DFT results

Nb3 O6 Yb1 in P6_322 | r²SCAN | DOS at EF with SOC: 0.52 per eV per atom
Bi1 La1 O4 Zn1 in Pca2_1 | r2SCAN+rVV10 | density ρ: 7.52 g/cm³ | energy relative to competing phases: 57 meV atom⁻¹ | cohesive energy (E_coh): 5.10 eV atom⁻¹
Br2 Cl4 Cs2 Pb1 in I4/mmm | GGA-PBEsol | lowest q = 0 optical phonon frequency ν_opt (minus sign if imaginary): 27.89 1/cm
MgFeSn2O6 in P1 | r2SCAN+U | elastic stiffness C44: 41.8 GPa | elastic stiffness C55: 62.9 GPa | elastic stiffness C66: 82.6 GPa | elastic stiffness C14: 0.9 GPa | elastic stiffness C15: 0.1 GPa | elastic stiffness C16: 1.8 GPa
Fr2NaCmI6 in Fm-3m | r2SCAN+rVV10 | hole effective density of states (Nv) at 300 K: 3.4e+20 cm⁻³ | E(VB) − E(VB−1) in the spin channel of the valence-band maximum: 0.00 eV | splitting between the highest spin-up and highest spin-down valence states: 0.00 eV
K1 O2 Tl1 in R-3m | r²SCAN | elastic stiffness C11: 140 GPa | elastic stiffness C12: 84.7 GPa | elastic stiffness C13: 48.4 GPa | elastic stiffness C33: 133 GPa | elastic stiffness C44: 32.5 GPa | elastic stiffness C14: -4.5 GPa
Nb2 O6 Pb1 in C2/m | GGA-PBEsol | ε∞ (isotropic average): 5.253 | isotropically averaged refractive index n(λ → ∞): 2.292; vs observed: Nb2 O6 Pb1 (changbaiite (trigonal), R3m): refractive index = 2.476 (at 589 nm, in the basal plane)
wurtzite AlN in P6_3mc, (B_Al + Y_Al) complex | HSE | defect magnetic moment μ in the q = +1 state: 1 Bohr magnetons | defect magnetic moment μ in the q = 0 state: 0 Bohr magnetons | defect magnetic moment μ in the q = -1 state: 1 Bohr magnetons
Cl6 Li1 Mn2 Rb1 in C2/c | r2SCAN+U+rVV10 | 4p-projected electron count per Rb site in the occupied bands: 6.0 | occupied Rb 4p band center relative to the valence band maximum: -8.57 eV | 3d-projected electron count per Mn site in the occupied bands: 5.2 | occupied Mn 3d band center relative to the valence band maximum: -2.42 eV | 3p-projected electron count per Cl site in the occupied bands: 5.7 | occupied Cl 3p band center relative to the valence band maximum: -1.73 eV
Pt1 S1 Sn1 in Pca2_1, holes in the valence band | HSE06 with spin–orbit coupling | 300 K Seebeck coefficient when doped to 1e+18 carriers per cubic centimeter: 537 μV K⁻¹ | 300 K Seebeck coefficient when doped to 1e+19 carriers per cubic centimeter: 345 μV K⁻¹ | 300 K Seebeck coefficient when doped to 1e+20 carriers per cubic centimeter: 181 μV K⁻¹ | 300 K Seebeck coefficient when doped to 1e+21 carriers per cubic centimeter: 59 μV K⁻¹
CsNa3U4Mo2O20 in P-1 | r²SCAN | G: 22.6 GPa | Young modulus: 57.2 GPa | Poisson's ratio ν: 0.27 | density ρ: 5.64 g/cm³ | bulk modulus of elasticity: 32.3 GPa | universal anisotropy index (5G_V/GR + KV/KR − 6): 2.4
In1 O6 Ta1 Ti1 in P-31c | r²SCAN | electron effective mass in the ab plane: 1.1 m_e | electron effective mass along c: 1.2 m_e
B2 Nb1 Ti2 in P4/mbm, lattice parameters set to Ti2VB2 values | r²SCAN | room-temperature resistivity: 27.8 μΩ cm
Sc3Cu4Sn2 in P31m, Pt substituting for Cu (9-fold site), 1 in 12 | r²SCAN | lattice parameter a: 6.680 Å | c-axis length: 4.192 Å | mean dopant-site bond length (CN = 9): 2.649 Å | atomic volume change ΔΩ/Ω0: 1.120 %
Sc5Si3/ZnO(000-1) Schottky contact | r2SCAN with HSE06 band edges (remark: this method failed its lab check) | Schottky barrier to the conduction band: -0.60 eV | Schottky barrier to the valence band: 3.10 eV
Cr2 In1 N4 Ti3 in P6_3/mmc, V_In^{0}, In-rich | r²SCAN | ΔEf: 1.28 eV
Au1 Co1 S2 in P6_3/mmc | HSE06 with spin–orbit coupling | thermoelectric power of the undoped crystal at 600 K: -137 μV K⁻¹ | thermoelectric power of the undoped crystal at 900 K: -127 μV K⁻¹
As2 Ni4 Tm1 in P4_2/mnm | r²SCAN | lightness (L*): 75 | a* (CIELAB colour): 3 | b* coordinate in CIELAB colour space: 5 | C* value in CIELAB color space: 6
Cu9 Ni3 Y1 in C2/m | r²SCAN | 4d-projected electron count per Y site in the occupied bands: 2.2 | barycentre of the filled part of the Y 4d band referenced to the Fermi energy: -3.15 eV | 3d-projected electron count per Ni site in the occupied bands: 9.0 | barycentre of the filled part of the Ni 3d band referenced to the Fermi energy: -1.70 eV | 3d-projected electron count per Cu site in the occupied bands: 9.8 | barycentre of the filled part of the Cu 3d band referenced to the Fermi energy: -3.10 eV
beta-Ga2Se3 in Cc, V_Se, Wyckoff site 4a, x = 0.13, y = 0.41, z = 0.36 | r2SCAN with HSE06 band edges | ZPL (h⁺ capture at q = -1): 1.79 eV | lattice reorganization energy λ (h⁺ capture, initial q = -1): 0.48 eV | mean phonon energy of the q → q + 1 hole-capture transition with q = -1: 17 meV | lower bound to the Huang-Rhys S factor for hole capture at a centre in charge state -1: 28.1 | classical barrier for nonradiative hole capture in charge state -1: 0.91 eV | PL peak position for radiative hole capture by the -1 charge state: 1.32 eV
Hf3 Nb1 O1 in Pm-3m, (111) facet, top layer Hf3Nb, then O | r²SCAN | work function: 4.48 eV
Er1 Ga3 in Pm-3m | PBEsol with the coupling to phonons | electronic heat capacity coefficient γel: 6.63 mJ/(mol K²)
InGa2N3 in Cmc21, electrons | r2SCAN with spin–orbit coupling | maximum PF/τ at 300 K: 1.5 ×10¹⁰ W/(m K² s) | maximum PF/τ at 600 K: 4.0 ×10¹⁰ W/(m K² s) | maximum PF/τ at 900 K: 7.2 ×10¹⁰ W/(m K² s)
C2 Ge6 Si7 Ta1 in Imm2 | r²SCAN (remark: without LO-TO splitting) | highest optical phonon frequency at Γ: 626 1/cm